First-principles data

Task: estimate the r²SCAN result for Ba4Pt3Au (Pmm2).
Answer: interband imaginary permittivity ε″ at 3 eV 13 and interband imaginary permittivity ε″ at 5 eV 5.0

Q: What does r²SCAN give for Sc6GaAs2S3 (C2/m)?
A: The interband imaginary permittivity ε″ at 0.5 eV is 27, the interband imaginary permittivity ε″ at 0.75 eV is 17, the interband imaginary permittivity ε″ at 1 eV is 16, the interband imaginary permittivity ε″ at 1.25 eV is 14, the interband imaginary permittivity ε″ at 1.5 eV is 12 and the interband imaginary permittivity ε″ at 2 eV is 11.

Q: What does r²SCAN give for Y5AgGa2 (I4/mcm)?
A: The interband imaginary permittivity ε″ at 3 eV is 6.1 and the interband imaginary permittivity ε″ at 5 eV is 7.4.

Task: estimate the r²SCAN result for Sc4AgAu5 (P4/mmm).
Answer: interband imaginary permittivity ε″ at 0.5 eV 70, interband imaginary permittivity ε″ at 0.75 eV 40, interband imaginary permittivity ε″ at 1 eV 18, interband imaginary permittivity ε″ at 1.25 eV 11, interband imaginary permittivity ε″ at 1.5 eV 11 and interband imaginary permittivity ε″ at 2 eV 9.2

Task: estimate the r²SCAN result for SrCaPdCu (Amm2).
Answer: interband imaginary permittivity ε″ at 3 eV 6.7 and interband imaginary permittivity ε″ at 5 eV 3.5

Task: estimate the r²SCAN result for KY2Ti2O5S2 (P4/mmm).
Answer: interband imaginary permittivity ε″ at 0.5 eV 0.49, interband imaginary permittivity ε″ at 0.75 eV 0.63, interband imaginary permittivity ε″ at 1 eV 0.56, interband imaginary permittivity ε″ at 1.25 eV 1.3, interband imaginary permittivity ε″ at 1.5 eV 4.6 and interband imaginary permittivity ε″ at 2 eV 0.12

Q: What does r²SCAN give for Y2IrPt3Ga4 (P-4m2)?
A: The interband imaginary permittivity ε″ at 3 eV is 9.2 and the interband imaginary permittivity ε″ at 5 eV is 6.7.

Task: estimate the r²SCAN result for Sr3Cu2As4 (C2/m).
Answer: interband imaginary permittivity ε″ at 3 eV 11 and interband imaginary permittivity ε″ at 5 eV 6.0

Task: estimate the r²SCAN result for Y2MgZn6 (P-3m1).
Answer: interband imaginary permittivity ε″ at 0.5 eV 121, interband imaginary permittivity ε″ at 0.75 eV 59, interband imaginary permittivity ε″ at 1 eV 44, interband imaginary permittivity ε″ at 1.25 eV 28, interband imaginary permittivity ε″ at 1.5 eV 19 and interband imaginary permittivity ε″ at 2 eV 9.6

Q: What does r²SCAN give for YScTeS (R3m)?
A: The interband imaginary permittivity ε″ at 0.5 eV is 64, the interband imaginary permittivity ε″ at 0.75 eV is 46, the interband imaginary permittivity ε″ at 1 eV is 24, the interband imaginary permittivity ε″ at 1.25 eV is 19, the interband imaginary permittivity ε″ at 1.5 eV is 15 and the interband imaginary permittivity ε″ at 2 eV is 12.

Task: estimate the r²SCAN result for Y2ScZn2 (Immm).
Answer: interband imaginary permittivity ε″ at 3 eV 6.1 and interband imaginary permittivity ε″ at 5 eV 5.4

Q: What does r²SCAN give for ScIr6Ga5 (Immm)?
A: The interband imaginary permittivity ε″ at 3 eV is 15 and the interband imaginary permittivity ε″ at 5 eV is 10.

Q: What does r²SCAN give for MgRh4CuGa2 (P4/mmm)?
A: The interband imaginary permittivity ε″ at 0.5 eV is 52, the interband imaginary permittivity ε″ at 0.75 eV is 41, the interband imaginary permittivity ε″ at 1 eV is 23, the interband imaginary permittivity ε″ at 1.25 eV is 17, the interband imaginary permittivity ε″ at 1.5 eV is 16 and the interband imaginary permittivity ε″ at 2 eV is 16.

Q: What does r²SCAN give for V4FeRh (P4/mmm)?
A: The interband imaginary permittivity ε″ at 0.5 eV is 72, the interband imaginary permittivity ε″ at 0.75 eV is 74, the interband imaginary permittivity ε″ at 1 eV is 71, the interband imaginary permittivity ε″ at 1.25 eV is 48, the interband imaginary permittivity ε″ at 1.5 eV is 37 and the interband imaginary permittivity ε″ at 2 eV is 33.

Task: estimate the r²SCAN result for Fe3Al (P2/m).
Answer: interband imaginary permittivity ε″ at 0.5 eV 41, interband imaginary permittivity ε″ at 0.75 eV 36, interband imaginary permittivity ε″ at 1 eV 30, interband imaginary permittivity ε″ at 1.25 eV 27, interband imaginary permittivity ε″ at 1.5 eV 23 and interband imaginary permittivity ε″ at 2 eV 18

Q: What does r²SCAN give for Pt2As (C2/m)?
A: The interband imaginary permittivity ε″ at 3 eV is 17 and the interband imaginary permittivity ε″ at 5 eV is 9.4.

Task: estimate the r²SCAN result for Sc6P5Cl (C2/m).
Answer: interband imaginary permittivity ε″ at 3 eV 11 and interband imaginary permittivity ε″ at 5 eV 8.1

Task: estimate the r²SCAN result for La2Pd6Ge (C2/m).
Answer: interband imaginary permittivity ε″ at 0.5 eV 43, interband imaginary permittivity ε″ at 0.75 eV 32, interband imaginary permittivity ε″ at 1 eV 21, interband imaginary permittivity ε″ at 1.25 eV 22, interband imaginary permittivity ε″ at 1.5 eV 24 and interband imaginary permittivity ε″ at 2 eV 16

Q: What does r²SCAN give for La5MgZn4 (P4/mmm)?
A: The interband imaginary permittivity ε″ at 3 eV is 8.1 and the interband imaginary permittivity ε″ at 5 eV is 6.0.

Task: estimate the r²SCAN result for Hf4ZnN2 (Cmcm).
Answer: interband imaginary permittivity ε″ at 3 eV 13 and interband imaginary permittivity ε″ at 5 eV 6.9

Task: estimate the r²SCAN result for La2IrPt3Sn4 (P-4m2).
Answer: interband imaginary permittivity ε″ at 0.5 eV 67, interband imaginary permittivity ε″ at 0.75 eV 35, interband imaginary permittivity ε″ at 1 eV 25, interband imaginary permittivity ε″ at 1.25 eV 20, interband imaginary permittivity ε″ at 1.5 eV 17 and interband imaginary permittivity ε″ at 2 eV 15

Task: estimate the r²SCAN result for AlZr4N2S (P-6m2).
Answer: interband imaginary permittivity ε″ at 3 eV 13 and interband imaginary permittivity ε″ at 5 eV 5.7

Q: What does r²SCAN give for La2Pd5Si2 (P4/mmm)?
A: The interband imaginary permittivity ε″ at 3 eV is 9.6 and the interband imaginary permittivity ε″ at 5 eV is 9.7.

Task: estimate the r²SCAN result for Ca2Ni5Ga4 (Fmmm).
Answer: interband imaginary permittivity ε″ at 3 eV 9.4 and interband imaginary permittivity ε″ at 5 eV 5.9